Calculated properties

As1 Cu1 Te1 (Pnma); r2SCAN; states at the Fermi level 0.18 per eV per atom
Ag1 Cu1 La2 (Pmc2_1); r2SCAN; states at the Fermi level 0.54 per eV per atom
Mg3 Ni1 (P4_2/mnm); r2SCAN; states at the Fermi level 0.56 per eV per atom
cubic double perovskite strontium chromium rhenium oxide; r2SCAN+U; states at the Fermi level 0.26 per eV per atom
Yb2Pd3AuSi4 (P-4m2); r2SCAN; states at the Fermi level 0.64 per eV per atom
Zr2Nb2Au (I4/mmm); r2SCAN; states at the Fermi level 0.83 per eV per atom
Ba1 Ni3 P3 (Pm-3n); r2SCAN; states at the Fermi level 0.68 per eV per atom
Cr3 Mn5 (Cmmm); r2SCAN; states at the Fermi level 0.52 per eV per atom
CuNiS2 (Pmn21); r2SCAN; states at the Fermi level 0.37 per eV per atom
Al5 Nb1 Rh4 (P4/mmm); r2SCAN; states at the Fermi level 0.28 per eV per atom
SrIrGa5 (P4/mmm); r2SCAN; states at the Fermi level 0.28 per eV per atom
TiCrP (P-62m); r2SCAN; states at the Fermi level 0.40 per eV per atom
Ag1 Mg3 Se4 (Pm-3m); r2SCAN; states at the Fermi level 0.16 per eV per atom
Bi1 Rb1 Rh2 Sb1 (I4mm); r2SCAN+rVV10; states at the Fermi level 0.34 per eV per atom
Mo1 Nb1 Ru1 (P4/nmm); r2SCAN; states at the Fermi level 0.65 per eV per atom
Ga1 In5 Y6 (Cmmm); r2SCAN; states at the Fermi level 0.48 per eV per atom
La3 Pt7 Rh2 (R-3m); r2SCAN; states at the Fermi level 0.66 per eV per atom
BaCaPt2As2 (P-3m1); r2SCAN; states at the Fermi level 0.62 per eV per atom
Ca1 Pd9 Ti2 (P4/mmm); r2SCAN; states at the Fermi level 0.45 per eV per atom
Cr1 Mg1 Zn4 (F-43m); r2SCAN; states at the Fermi level 0.19 per eV per atom
La4Pd5Au2 (P2/m); r2SCAN; states at the Fermi level 0.39 per eV per atom
Fe6Pd5Au (Immm); r2SCAN; states at the Fermi level 0.58 per eV per atom
Ni1 Ru1 Te4 (P2_1/c); r2SCAN; states at the Fermi level 0.088 per eV per atom
Ga1 Ge1 Y1 (P3m1); r2SCAN; states at the Fermi level 0.13 per eV per atom
Mg1 Ti2 V1 (P4/mmm); r2SCAN; states at the Fermi level 0.63 per eV per atom
HfVZn4 (F-43m); r2SCAN; states at the Fermi level 0.35 per eV per atom
Mg2Ag3Zn (Cmmm); r2SCAN; states at the Fermi level 0.24 per eV per atom
Y6Rh2C (P21/c); r2SCAN; states at the Fermi level 0.65 per eV per atom
Al1 Ti3 Zn1 (Cmcm); r2SCAN; states at the Fermi level 0.46 per eV per atom
Bi2 Pt1 Se1 (R-3m); r2SCAN+rVV10; states at the Fermi level 0.42 per eV per atom
CoRuAl2 (Fm-3m); r2SCAN; states at the Fermi level 0.28 per eV per atom
Al2 Cu1 Pd3 (P4/mmm); r2SCAN; states at the Fermi level 0.35 per eV per atom